First-principles data

MACE-MPA-0+D3(BJ) (machine-learned potential) run on Mg5CdSeTe5 (Cm) finished: cell volume V = 773.8 Å³, number of formula units Z = 2, volume per atom = 32.24 Å³
PBEsol run on C40 WSi2 finished: unit cell volume = 120.2 Å³, number of formula units Z = 3, volume per atom = 13.36 Å³
PBEsol run on Ti8Cr (I4/mmm) finished: conventional cell volume = 286.8 Å³, number of atoms in the cell = 18
mBEEF run on CsMg4SbAs2 (P4/mmm) finished: volume of the unit cell (Z = 1) = 233.2 Å³
PET-OMAD-S (machine-learned potential) run on Ca2InVO6 (P4/mmm) finished: cell volume V = 123.2 Å³, number of atoms in the cell = 10
MS-B86bl run on ZrAgGa (Amm2) finished: volume of the conventional unit cell (Z = 2) = 109.4 Å³
WC run on α-PbO2-type GeO2 finished: unit cell volume = 113.6 Å³, number of atoms in the cell = 12
r2SCAN run on Al5P3As2 (Imm2) finished: cell volume V = 427.9 Å³, number of formula units Z = 2
r2SCAN+D3(BJ) run on ZnSe finished: conventional cell volume (8 atoms) = 179.0 Å³
r2SCAN run on CoPdSi (P63/mmc) finished: volume of the unit cell (Z = 2) = 73.20 Å³, volume per atom = 12.20 Å³
PBE run on Nb2HfCN2 (I4/mmm) finished: unit cell volume (12 atoms) = 135.7 Å³, volume per atom = 11.31 Å³
r2SCAN run on HfZrCSb (P-6m2) finished: conventional cell volume = 141.5 Å³, number of formula units Z = 2
r2SCAN run on ScTaC (Pmmn) finished: unit-cell volume (Z = 2) = 92.64 Å³
PBEsol run on Ra4Pt5Cd (C2/m) finished: volume of the conventional unit cell (Z = 2) = 530.0 Å³
r2SCAN+rVV10 run on SiAsSe (Pnna) finished: unit-cell volume = 589.4 Å³, number of atoms in the cell = 24, volume per atom = 24.56 Å³
PET-OMat-S (machine-learned potential) run on HfZr3Ni2Ge2Si2 (Cm) finished: conventional cell volume (20 atoms) = 327.9 Å³